Calculated properties

tetragonal silver aluminum telluride (I-42d) was studied in Boltzmann equation in r2SCAN, where its fractional contribution of intermode tunnelling to κph at T = 300 K from the phonon Boltzmann equation in r2SCAN equals 5.00 %, its ratio of maximum to minimum directional lattice thermal conductivity at 300 K from the Boltzmann transport equation with the r2SCAN functional equals 1.05, its r2SCAN BTE phonon thermal conductivity κph in the direction of poorest heat conduction at 300 K equals 1.59 W/m-K, its mean relative phonon linewidth at 300 K (r2SCAN) equals 2.5 % and its average lattice thermal conductivity at 300 K from the Boltzmann transport equation with r2SCAN equals 1.64 W/m-K.
Within Boltzmann equation in r2SCAN+D4, trigonal AlGeSe3 (P-31m) is found to have a fractional contribution of intermode tunnelling to κph at T = 300 K from the phonon Boltzmann equation in r2SCAN of 3.00 %, an average lattice thermal conductivity at 300 K from the Boltzmann transport equation with r2SCAN of 6.38 W/m-K, an average frequency-normalised phonon broadening at 300 K from r2SCAN including dispersion interactions of 2.1 %, a r2SCAN BTE phonon thermal conductivity κph in the direction of poorest heat conduction at 300 K of 1.28 W/m-K and a r2SCAN+rVV10 anisotropy ratio (max/min) of the lattice thermal conductivity at 300 K of 7.
Within Boltzmann equation in r2SCAN+rVV10, tetragonal ordered Mg0.25Cd0.75Se (I-42m) is found to have a fractional contribution of intermode tunnelling to κph at T = 300 K from the phonon Boltzmann equation in r2SCAN of 2.26 %, a ratio of maximum to minimum directional lattice thermal conductivity at 300 K from the Boltzmann transport equation with the r2SCAN functional of 1.05, a r2SCAN BTE phonon thermal conductivity κph in the direction of poorest heat conduction at 300 K of 4.28 W/m-K, a ⟨Γ/ω⟩ (phonon BTE, r2SCAN, 300 K) of 1.95 % and an average lattice thermal conductivity at 300 K from the Boltzmann transport equation with r2SCAN of 4.42 W/m-K.
Within Boltzmann equation in r2SCAN+rVV10, tetragonal silver gallium telluride (I-42d) is found to have a fractional contribution of intermode tunnelling to κph at T = 300 K from the phonon Boltzmann equation in r2SCAN of 5.84 %, a ratio of maximum to minimum directional lattice thermal conductivity at 300 K from the Boltzmann transport equation with the r2SCAN functional of 1.05, a r2SCAN BTE phonon thermal conductivity κph in the direction of poorest heat conduction at 300 K of 1.50 W/m-K, a ⟨Γ/ω⟩ (phonon BTE, r2SCAN, 300 K) of 3.32 %, an average lattice thermal conductivity at 300 K from the Boltzmann transport equation with r2SCAN of 1.55 W/m-K and a r²SCAN+rVV10 κl,avg at T = 300 K and grain size d = 20 nm of 0.675 W/m-K. In the lab, AgGaTe2 (I-42d) shows a thermal conductivity of 1 W/(m K) (chalcopyrite, 300 K).
Within Boltzmann equation in r2SCAN, triclinic BaPbHf2B4O12 (P-1) is found to have a fractional contribution of intermode tunnelling to κph at T = 300 K from the phonon Boltzmann equation in r2SCAN of 31.13 %, a ratio of maximum to minimum directional lattice thermal conductivity at 300 K from the Boltzmann transport equation with the r2SCAN functional of 2.03, a r2SCAN BTE phonon thermal conductivity κph in the direction of poorest heat conduction at 300 K of 0.88 W/m-K, a mean relative phonon linewidth at 300 K (r2SCAN) of 4.7 % and an average lattice thermal conductivity at 300 K from the Boltzmann transport equation with r2SCAN of 1.38 W/m-K.
Within Boltzmann equation in r2SCAN+rVV10, rhombohedral InGd3O6 (R-3) is found to have a fractional contribution of intermode tunnelling to κph at T = 300 K from the phonon Boltzmann equation in r2SCAN of 3.75 % and a ⟨Γ/ω⟩ (phonon BTE, r2SCAN, 300 K) of 1.59 %.
Within Boltzmann equation in r2SCAN, trigonal neodymium(III) oxide (P-3m1) is found to have a fractional contribution of intermode tunnelling to κph at T = 300 K from the phonon Boltzmann equation in r2SCAN of 5.20 %, a ratio of maximum to minimum directional lattice thermal conductivity at 300 K from the Boltzmann transport equation with the r2SCAN functional of 1.05, a r2SCAN BTE phonon thermal conductivity κph in the direction of poorest heat conduction at 300 K of 5.21 W/m-K, a mean relative phonon linewidth at 300 K (r2SCAN) of 3.0 % and an average lattice thermal conductivity at 300 K from the Boltzmann transport equation with r2SCAN of 5.39 W/m-K.
rhombohedral Ga4HgSb4Te (R3m) was studied in Boltzmann equation in r2SCAN+rVV10, where its fractional contribution of intermode tunnelling to κph at T = 300 K from the phonon Boltzmann equation in r2SCAN equals 3.00 %, its r2SCAN BTE phonon thermal conductivity κph in the direction of poorest heat conduction at 300 K equals 1.02 W/m-K, its ⟨Γ/ω⟩ (phonon BTE, r2SCAN, 300 K) equals 2.80 % and its average lattice thermal conductivity at 300 K from the Boltzmann transport equation with r2SCAN equals 3.12 W/m-K.
monoclinic silicon telluride (C2/c) was studied in Boltzmann equation in r2SCAN+rVV10 (remark: relaxed again to an a axis 8% shorter than its try's), where its fractional contribution of intermode tunnelling to κph at T = 300 K from the phonon Boltzmann equation in r2SCAN equals 1.63 %, its ratio of maximum to minimum directional lattice thermal conductivity at 300 K from the Boltzmann transport equation with the r2SCAN functional equals 9.92, its r2SCAN BTE phonon thermal conductivity κph in the direction of poorest heat conduction at 300 K equals 0.65 W/m-K, its ⟨Γ/ω⟩ (phonon BTE, r2SCAN, 300 K) equals 0.94 % and its average lattice thermal conductivity at 300 K from the Boltzmann transport equation with r2SCAN equals 2.62 W/m-K.
Within Boltzmann equation in r2SCAN, LuScO3 (P63cm) is found to have a fractional contribution of intermode tunnelling to κph at T = 300 K from the phonon Boltzmann equation in r2SCAN of 7.40 %, a ratio of maximum to minimum directional lattice thermal conductivity at 300 K from the Boltzmann transport equation with the r2SCAN functional of 1.17, a r2SCAN BTE phonon thermal conductivity κph in the direction of poorest heat conduction at 300 K of 8.13 W/m-K, a ⟨Γ/ω⟩ (phonon BTE, r2SCAN, 300 K) of 1.99 % and an orientationally averaged κ_lat at 300 K from r2SCAN of 9 W/m-K. As measured, LuScO3 (cubic sesquioxide, Ia-3) has a thermal conductivity of 3.9 W/(m K) (single crystal, undoped).
Within Boltzmann equation in r2SCAN, monoclinic ordered HgGeAs0.5P1.5 (C2) is found to have a fractional contribution of intermode tunnelling to κph at T = 300 K from the phonon Boltzmann equation in r2SCAN of 2.77 % and a ⟨Γ/ω⟩ (phonon BTE, r2SCAN, 300 K) of 1.49 %.
Within Boltzmann equation in r2SCAN, Fe2TiO5 (Cmcm) is found to have a fractional contribution of intermode tunnelling to κph at T = 300 K from the phonon Boltzmann equation in r2SCAN of 9.62 % and a ⟨Γ/ω⟩ (phonon BTE, r2SCAN, 300 K) of 3.72 %.
monoclinic TeSe2 (C2) was studied in Boltzmann equation in r2SCAN+rVV10, where its fractional contribution of intermode tunnelling to κph at T = 300 K from the phonon Boltzmann equation in r2SCAN equals 1.90 %, its ratio of maximum to minimum directional lattice thermal conductivity at 300 K from the Boltzmann transport equation with the r2SCAN functional equals 3.32, its r2SCAN BTE phonon thermal conductivity κph in the direction of poorest heat conduction at 300 K equals 1.10 W/m-K, its ⟨Γ/ω⟩ (phonon BTE, r2SCAN, 300 K) equals 2.09 %, its average lattice thermal conductivity at 300 K from the Boltzmann transport equation with r2SCAN equals 2.11 W/m-K and its r²SCAN+rVV10 κl,avg at T = 300 K and grain size d = 50 nm equals 1.4 W/m-K.
Within Boltzmann equation in r2SCAN+rVV10, orthorhombic BeHg2Te3 (Cmc2_1) is found to have a fractional contribution of intermode tunnelling to κph at T = 300 K from the phonon Boltzmann equation in r2SCAN of 11.65 %, a ratio of maximum to minimum directional lattice thermal conductivity at 300 K from the Boltzmann transport equation with the r2SCAN functional of 1.23, a r2SCAN BTE phonon thermal conductivity κph in the direction of poorest heat conduction at 300 K of 0.64 W/m-K, a ⟨Γ/ω⟩ (phonon BTE, r2SCAN, 300 K) of 4.61 % and an average lattice thermal conductivity at 300 K from the Boltzmann transport equation with r2SCAN of 0.72 W/m-K.
SrSc2Te4 (Pnma) was studied in Boltzmann equation in r2SCAN, where its fractional contribution of intermode tunnelling to κph at T = 300 K from the phonon Boltzmann equation in r2SCAN equals 12.29 %, its r2SCAN anisotropy ratio (max/min) of the lattice thermal conductivity κL at 300 K equals 2.36, its κ_lat along the lowest-conductivity axis (T = 300 K, r²SCAN) equals 1.15 W/m-K, its mean relative phonon linewidth at 300 K (r2SCAN) equals 1.7 % and its average lattice thermal conductivity at 300 K from the Boltzmann transport equation with r2SCAN equals 1.76 W/m-K.
Mg2GeO4 (Fd-3m) was studied in Boltzmann equation in r2SCAN, where its fractional contribution of intermode tunnelling to κph at T = 300 K from the phonon Boltzmann equation in r2SCAN equals 2.00 %, its ratio of maximum to minimum directional lattice thermal conductivity at 300 K from the Boltzmann transport equation with the r2SCAN functional equals 1.00, its r2SCAN BTE phonon thermal conductivity κph in the direction of poorest heat conduction at 300 K equals 34.30 W/m-K, its ⟨Γ/ω⟩ (phonon BTE, r2SCAN, 300 K) equals 0.80 %, its average lattice thermal conductivity at 300 K from the Boltzmann transport equation with r2SCAN equals 34.30 W/m-K and its r²SCAN κl,avg at T = 300 K and grain size d = 20 nm equals 9.2 W/m-K.
Within Boltzmann equation in r2SCAN, orthorhombic Y3Gd5O12 (I2_12_12_1) is found to have a fractional contribution of intermode tunnelling to κph at T = 300 K from the phonon Boltzmann equation in r2SCAN of 5.79 % and a ⟨Γ/ω⟩ (phonon BTE, r2SCAN, 300 K) of 1.48 %.
Within Boltzmann equation in r2SCAN, keutschite (Cu2AgAsS4) is found to have a fractional contribution of intermode tunnelling to κph at T = 300 K from the phonon Boltzmann equation in r2SCAN of 11.46 %, a ratio of maximum to minimum directional lattice thermal conductivity at 300 K from the Boltzmann transport equation with the r2SCAN functional of 1.27, a r2SCAN BTE phonon thermal conductivity κph in the direction of poorest heat conduction at 300 K of 1.06 W/m-K, a ⟨Γ/ω⟩ (phonon BTE, r2SCAN, 300 K) of 4.30 % and an average lattice thermal conductivity at 300 K from the Boltzmann transport equation with r2SCAN of 1.25 W/m-K.